Calculated properties

Formula, Symmetry, System, Method, Remark, Result
4H-SiC, No. 186, Si_C-P_C associate, HSE06, -, double donor level (2+/+) above Ev 0.07 eV; double donor level (2+/+) below Ec 3.07 eV
AgCr(SO4)2, No. 12, -, r2SCAN+U, -, ΔHf -1.6 eV atom⁻¹
Ca2Pd3As, No. 166, -, r²SCAN, -, (ρλ)_max (worst transport axis) 19.8 ×10⁻¹⁶ Ω m²
TaMoO4, No. 109, -, r2SCAN+U, -, ΔHf -2.5 eV atom⁻¹
Tl2BaTe2, No. 166, -, HSE06, -, "calculated smallest direct band-gap energy Eg,dir 2.22 eV; calculated band gap including spin-orbit coupling 1.56 eV; calculated Eg^dir (with SOC) 1.56 eV"
In4Te3, Pnnm, holes, r2SCAN + spin-orbit coupling, "The undoped crystal's own electrons and holes change the coefficient by 10 μV/K or more up to 10¹⁸ per cm³ at 600 K and up to 10¹⁹ at 900 K, and the second set's often at heavier doping and lower temperature too. Those values, of which some even have their sign reversed, hang on the gap, and on giving electrons and holes the same relaxation time. r2SCAN usually makes a gap too narrow. HSE06 gives these bands a gap of 0.44 eV", peak thermoelectric power factor per relaxation time at 300 K for a thermopower magnitude of 100 μV/K or more 2.6 ×10¹⁰ W/(m K² s)
Rb2CoS2, No. 72, -, r2SCAN+rVV10, -, specific heat at constant volume at 298 K 0.402 kJ/(kg K)
FePt2Ag, No. 166, -, r2SCAN + spin-orbit coupling, -, iron orbital moment m_orb for S ∥ c 0.082 Bohr magnetons
bulk Janus 2H-MoSeS, -, H_i defect, r2SCAN+rVV10 with HSE06 band edges, -, emission bandwidth at 300 K for hole capture by a center of charge 0 0.19 eV
YbIrGe, No. 62, -, r²SCAN, -, imaginary dielectric function ε2 (interband only) at 3 eV 12; imaginary dielectric function ε2 (interband only) at 5 eV 8.4
NaLiZnF4, No. 63, -, HSE06, -, "calculated smallest direct band-gap energy Eg,dir 7.32 eV; calculated band gap including spin-orbit coupling 7.31 eV"
ordered RbKSe0.5S0.5, No. 31, ε_biax = +0.5% in the (010) plane, r²SCAN, -, volume per atom 34 A^3/atom
tin(100) deposited on hafnium oxide (101) (tetragonal zirconia structure), -, -, r2SCAN+rVV10, -, film–substrate separation 2.35 angstrom
HgBeTe2, Pmc21, -, HSE06, -, electronic dielectric constant 8.63; n 2.94; birefringence 0.098; normal-incidence reflectance below the band gap 0.242; electronic polarizability volume 19.1 Å³ per formula unit
Y3ScO6, No. 148, -, r²SCAN, -, average electron effective mass 0.66 mₑ
K2MnInCl6, No. 2, -, r2SCAN+U+rVV10, -, 3p orbital population per K atom (occupied states) 6.0; occupied K 3p band center relative to the valence band maximum -13.22 eV; 3d orbital population per Mn atom (occupied states) 5.2; occupied Mn 3d band center relative to the valence band maximum -3.83 eV; 5s orbital population per In atom (occupied states) 1.4; occupied In 5s band center relative to the valence band maximum -3.58 eV
Fe4O2(O3)(AsO4)3(O2)2, No. 35, -, r2SCAN+U, -, largest sphere-integrated spin magnetic moment 3.84 Bohr magnetons
Zr4CoRu3, No. 123, -, r2SCAN + spin-orbit coupling, -, magnetic polarization J (spin only) 0.11 T
NaBrO3, P213, at 300 K, r²SCAN, -, phonon frequency below which 50% of the heat is carried 40 cm-1; phonon frequency below which 90% of the heat is carried 87 cm-1
CaCoIrGe2, No. 119, -, r²SCAN, -, Fermi-level density of states 0.30 per eV per atom
C12H8MnN4S2, No. 15, "(001) face, S termination above C and H, from the bulk band edges", HSE06, -, VBM depth below vacuum 7.0 eV
Na2ZnS2, P21/c, -, r²SCAN, -, electron mass 7° off the a-axis 0.30 mₑ; effective electron mass m*e (⊥ to that direction) 0.27 mₑ
AgHg2InS4, No. 8, -, r2SCAN + spin-orbit coupling, "The undoped crystal's own electrons and holes change the coefficient by 10 μV/K or more up to 10¹⁹ per cm³ at 300 K, up to 10²⁰ at 600 K and up to 10²⁰ at 900 K, and the second set's often at heavier doping and lower temperature too. Those values, of which some even have their sign reversed, hang on the gap, and on giving electrons and holes the same relaxation time. r2SCAN usually makes a gap too narrow. HSE06 gives these bands a gap of 0.68 eV", intrinsic thermopower along the third most conductive direction at 300 K -156 μV/K; intrinsic thermopower along the third most conductive direction at 600 K -132 μV/K; intrinsic thermopower along the third most conductive direction at 900 K -128 μV/K
ScAu8Ga2, No. 12, -, r²SCAN, -, D(EF) with spin-orbit interaction 0.19 per eV per atom
P6_3/mmc holmium(0001) covered by P6_3/mmc magnesium(0001), -, -, r2SCAN+rVV10, -, W_sep 1.88 J/m²; shortest interfacial contact distance 3.16 angstrom; work function difference (Mg minus Ho) 0.518 eV
C26H24CuF2N4O8, P-1, -, r2SCAN+rVV10, -, E above hull 223 meV atom⁻¹; atomisation energy per atom 5.05 eV atom⁻¹; mass per unit volume 1.65 g/cm3
CeIr3, No. 166, Mössbauer hyperfine parameters of 193Ir, r²SCAN, -, ⟨δ⟩ relative to Ir metal 1.05 mm/s
Hf2Cu3, I4/mmm, -, r²SCAN, -, (ρλ)_max (worst transport axis) 39.7 ×10⁻¹⁶ Ω m²
La2Ni2Au, No. 65, -, BEEF-vdW, doubtful: it includes the strain energy of another functional's geometry, ΔHf -0.6 eV atom⁻¹
BaCuN, No. 15, "(001) face, Ba termination above Ba and N", r²SCAN, -, workfunction 2.5 eV
AgVF6, No. 12, -, r2SCAN + spin-orbit coupling, "The undoped crystal's own electrons and holes change the coefficient by 10 μV/K or more up to 10¹⁹ per cm³ at 900 K, and the second set's often at heavier doping and lower temperature too. Those values hang on the gap, and on giving electrons and holes the same relaxation time. r2SCAN usually makes a gap too narrow. HSE06 gives these bands a gap of 2.10 eV", intrinsic electrical conductivity divided by the relaxation time at 600 K 0.00069 ×10¹⁸ per Ω m s; intrinsic electrical conductivity divided by the relaxation time at 900 K 0.030 ×10¹⁸ per Ω m s
ordered CdTe0.75Se0.25, No. 25, -, r²SCAN, -, ΔHf -0.6 eV atom⁻¹